PBEsol gives CoW₂ [I4/mcm, no. 140] a unit cell volume of 165.5 Å³, a number of atoms in the cell of 12 and a volume per atom of 13.79 Å³.
PET-OMAD-S (machine-learned potential) gives Ag₃SbTe₃ [R3c, no. 161] a unit cell volume (hexagonal axes) of 1155 Å³, a number of formula units Z of 6 and a volume per atom of 27.50 Å³.
HSE06 gives Ga₄Nb₃Ti [Pmm2, no. 25] a unit cell volume (8 atoms) of 130.5 Å³ and a volume per atom of 16.32 Å³.
r²SCAN gives Ir₈MgLa₃ [R3m, no. 160] a unit cell volume (hexagonal axes) of 665.3 Å³ and a number of atoms in the cell of 36.
PET-OMAD-S+D3(BJ) (machine-learned potential) predicts that vacancy-ordered double perovskite ZrCs₂Cl₆ has a unit cell volume of 1016 Å³ and a number of atoms in the cell of 36.
MACE-MPA-0 (machine-learned potential) predicts that Zn₂CuY₃ [P4/mmm, no. 123] has a unit cell volume of 134.1 Å³ and a number of formula units Z of 1.
PBEsol predicts that Ba3Ta2O8 [R-3m] has a unit cell volume (hexagonal axes) of 665.4 Å³, a number of formula units Z of 3 and a volume per atom of 17.06 Å³.
r2SCAN+rVV10 predicts that Hf₄CaSr₃O₁₂ [Pm, no. 6] has a unit cell volume of 266.2 Å³ and a number of formula units Z of 1.
AM05 gives Pb₄Ni₃Pt₂ [P3m1, no. 156] a unit cell volume (9 atoms) of 170.1 Å³.
MACE-MPA-0 (machine-learned potential) gives CaMg2P2 [P-3m1] a unit cell volume of 107.6 Å³ and a number of atoms in the cell of 5.
r2SCAN+rVV10 predicts that orthorhombic ZnSnN2 [Pna21] has a unit cell volume of 214.1 Å³, a number of atoms in the cell of 16 and a volume per atom of 13.38 Å³.
LDA gives ReSSe [P6₃mc, no. 186] a unit cell volume of 106.0 Å³ and a number of formula units Z of 2.
HSE06+D3(BJ) predicts that Ca2HFBrCl [I212121] has a unit cell volume (24 atoms) of 419.8 Å³.
PBE gives Ni₄Si₃Ge [Pm, no. 6] a unit cell volume of 100.8 Å³, a number of formula units Z of 1 and a volume per atom of 12.60 Å³.
r2SCAN+rVV10 gives NiTiAs [Pnma, no. 62] a unit cell volume (Z = 4) of 161.6 Å³.
r²SCAN predicts that In₃Ag₂Sr [P6/mmm, no. 191] has a unit cell volume (6 atoms) of 147.4 Å³.
SevenNet-l3i5 (machine-learned potential) predicts that MoTi₅N₆ [P-3m1, no. 164] has a unit cell volume of 116.9 Å³ and a number of formula units Z of 1.
PET-OMAD-S (machine-learned potential) gives vacancy-ordered double perovskite PtCs₂Br₆ [Fm-3m, no. 225] a unit cell volume (Z = 4) of 1197 Å³.
r2SCAN+rVV10 gives AgCs₄Cl₃ [P4/mmm, no. 123] a unit cell volume of 285.7 Å³ and a number of atoms in the cell of 8.
HISS predicts that TaAgPtPd [I-4m2] has a unit cell volume (Z = 2) of 125.4 Å³.
r²SCAN predicts that MnCsSeS [Immm, no. 71] has a unit cell volume of 514.2 Å³ and a number of formula units Z of 4.
r2SCAN+rVV10 predicts that CoScBC [Pmc2₁, no. 26] has a unit cell volume (24 atoms) of 262.5 Å³.
AM05 gives half-Heusler SnPtHf a unit cell volume (12 atoms) of 250.0 Å³.
HSE06 predicts that BeBa₂F₆ [Fm-3m, no. 225] has a unit cell volume of 499.0 Å³ and a number of formula units Z of 4.
PBEsol predicts that anti-K2NiF4-type Ba₄As₂O has a unit cell volume (14 atoms) of 454.9 Å³.
r²SCAN predicts that VLaO₄ [Cmcm, no. 63] has a unit cell volume (Z = 4) of 360.7 Å³.
r²SCAN gives cubic perovskite PbRbF₃ a unit cell volume (Z = 1) of 110.5 Å³.
PBEsol predicts that TiCo [Pm-3m] has a unit cell volume (2 atoms) of 25.41 Å³ and a volume per atom of 12.71 Å³.
PBEsol gives rutile CoF₂ a unit cell volume of 68.04 Å³ and a number of atoms in the cell of 6.
r2SCAN+rVV10 predicts that Sn₂ZnSb₂ [C2, no. 5] has a unit cell volume (160 atoms) of 5090 Å³.
LDA predicts that orthorhombic Cu₂GeSe₃ has a unit cell volume (12 atoms) of 249.0 Å³.
PET-OMat-S (machine-learned potential) gives Co4Pt4Ni [I4/mmm] a unit cell volume of 237.1 Å³ and a number of atoms in the cell of 18.